DFT results

r2SCAN+rVV10 predicts that Fe<sub>2</sub>Ti<sub>5</sub>Ta (space group #115) has an energy of formation of 0.10 eV/atom. DFT (r2SCAN) predicts that Sr2TbRuO6 (space group P21/c) (at 300 K) has a cubic forces at classical thermal displacements percent of harmonic of 15, a four phonon percent of heat carrying phonons scattering of 10 and a tunnelling percent of conductivity of 13.